Compound  Symmetry  Functional  Result
tetragonal Zn₂SnSe₄  I-4  r2SCAN+rVV10  nearest neighbours (Zn–Se) 2.45 Å; nearest neighbours (Sn–Se) 2.55 Å
RaMn(PO4)2  C2/m  r2SCAN+U  nearest neighbours (P–O) 1.52 Å; nearest neighbours (Mn–O) 1.85 Å; nearest neighbours (Ra–O) 2.85 Å
tetragonal Cs₂MgGeTe₄  I-42m  r2SCAN+rVV10  nearest neighbours (Ge–Te) 2.62 Å; nearest neighbours (Mg–Te) 2.84 Å; nearest neighbours (Cs–Cs) 3.65 Å
orthorhombic RbNaCe₂S₄  Imma  r2SCAN+rVV10  nearest neighbours (Ce–S) 2.84 Å; nearest neighbours (Na–S) 3.12 Å; nearest neighbours (Rb–S) 3.18 Å
rhombohedral Hf₂V₃Ir  R-3m  DFT-r2SCAN  nearest neighbours (V–V) 2.57 Å; nearest neighbours (V–Ir) 2.59 Å; nearest neighbours (Hf–Ir) 3.01 Å
NaIrO3  Cmcm  DFT-r2SCAN  nearest neighbours (Ir–O) 1.93 Å; nearest neighbours (Na–O) 2.36 Å
RhPtZn  Pm  DFT-r2SCAN  nearest neighbours (Pt–Zn) 2.60 Å; nearest neighbours (Rh–Zn) 2.62 Å
tetragonal CaFeRuB₂  I-4m2  DFT-r2SCAN  nearest neighbours (Fe–B) 2.05 Å; nearest neighbours (Ru–B) 2.05 Å; nearest neighbours (Ca–Fe) 3.15 Å
orthorhombic Ba₃GaAlSi₂  Imm2  DFT-r2SCAN  nearest neighbours (Ga–Al) 2.53 Å; nearest neighbours (Al–Si) 2.54 Å; nearest neighbours (Ga–Si) 2.54 Å; nearest neighbours (Ba–Ga) 3.48 Å; nearest neighbours (Ba–Si) 3.48 Å
tetragonal FeCo₂NiN  P4/mmm  DFT-r2SCAN  nearest neighbours (Co–N) 1.84 Å; nearest neighbours (Fe–N) 1.90 Å; nearest neighbours (Fe–Ni) 2.61 Å
CaTaBO5  C2/c  DFT-r2SCAN  nearest neighbours (B–O) 1.50 Å; nearest neighbours (Ta–O) 1.92 Å; nearest neighbours (Ca–O) 2.19 Å
monoclinic Na₃ThI₇  Cm  r2SCAN+rVV10  nearest neighbours (Na–I) 3.08 Å; nearest neighbours (Th–I) 3.13 Å
tetragonal Ca₅Au₄Ge  P4/mmm  DFT-r2SCAN  nearest neighbours (Ca–Au) 3.11 Å; nearest neighbours (Ca–Ge) 3.14 Å
hexagonal Ca₆Pd₂Si  P-62m  DFT-r2SCAN  nearest neighbours (Ca–Pd) 2.94 Å; nearest neighbours (Ca–Si) 3.09 Å
rhombohedral YZr₄S₈  R-3m  DFT-r2SCAN  nearest neighbours (Zr–S) 2.56 Å; nearest neighbours (Y–S) 2.71 Å
orthorhombic CoTa₂S₅  Cmcm  r2SCAN+rVV10  nearest neighbours (Co–S) 2.22 Å; nearest neighbours (Ta–S) 2.43 Å
MgNi4Zn8  I4/mmm  DFT-r2SCAN  nearest neighbours (Ni–Zn) 2.44 Å; nearest neighbours (Mg–Zn) 2.76 Å
monoclinic La₂NiGeO₆  C2/m  r2SCAN+U  nearest neighbours (Ge–O) 1.89 Å; nearest neighbours (Ni–O) 2.05 Å; nearest neighbours (La–O) 2.40 Å
triclinic RbAg₂TiCl₈  P-1  r2SCAN+rVV10  nearest neighbours (Ti–Cl) 2.31 Å; nearest neighbours (Ag–Cl) 2.48 Å; nearest neighbours (Rb–Cl) 3.22 Å
rhombohedral CeBi₂MnO₆  R3  r2SCAN+U  nearest neighbours (Mn–O) 2.16 Å; nearest neighbours (Ce–O) 2.21 Å; nearest neighbours (Bi–O) 2.25 Å
monoclinic PbNbF₇  P2₁/m  DFT-r2SCAN  nearest neighbours (Nb–F) 1.90 Å; nearest neighbours (Pb–F) 2.49 Å
hexagonal Hf₄Zr₃  P6₃/m  DFT-r2SCAN  nearest neighbours (Hf–Hf) 3.14 Å; nearest neighbours (Hf–Zr) 3.16 Å
orthorhombic CaCoGeO₄  Pnma  r2SCAN+U  nearest neighbours (Ge–O) 1.75 Å; nearest neighbours (Co–O) 2.13 Å; nearest neighbours (Ca–O) 2.29 Å
rhombohedral CsNaSr₂Cl₆  R3  r2SCAN+rVV10  nearest neighbours (Sr–Cl) 2.84 Å; nearest neighbours (Na–Cl) 2.89 Å; nearest neighbours (Cs–Cl) 3.34 Å
monoclinic Na₂NbO₂(AsO₄)  C2/c  DFT-r2SCAN  nearest neighbours (As–O) 1.66 Å; nearest neighbours (Nb–O) 1.78 Å; nearest neighbours (Na–O) 2.30 Å
monoclinic Rb₃Na₂US₆  C2/m  r2SCAN+rVV10  nearest neighbours (U–S) 2.56 Å; nearest neighbours (Na–S) 2.89 Å; nearest neighbours (Rb–S) 3.23 Å
orthorhombic Ti₃Ir₂Cu  Cmmm  DFT-r2SCAN  nearest neighbours (Ti–Cu) 2.62 Å; nearest neighbours (Ti–Ir) 2.67 Å
hexagonal Y₄AuC₂Sb  P-6m2  DFT-r2SCAN  nearest neighbours (Y–C) 2.51 Å; nearest neighbours (Y–Au) 3.01 Å; nearest neighbours (Y–Sb) 3.21 Å
cubic WCr₄Pt  F-43m  DFT-r2SCAN  nearest neighbours (Cr–Cr) 2.35 Å; nearest neighbours (Cr–Pt) 2.79 Å; nearest neighbours (W–Cr) 2.79 Å
Tl3La2BiSe6  C2/m  r2SCAN+rVV10  nearest neighbours (Bi–Se) 2.96 Å; nearest neighbours (La–Se) 3.01 Å; nearest neighbours (Tl–Se) 3.30 Å
rhombohedral Tl₄Y₃InS₈  R-3m  r2SCAN+rVV10  nearest neighbours (In–S) 2.68 Å; nearest neighbours (Y–S) 2.73 Å; nearest neighbours (Tl–S) 3.19 Å
Zn2Al  P-3m1  DFT-r2SCAN  nearest neighbours (Zn–Zn) 2.69 Å; nearest neighbours (Zn–Al) 2.75 Å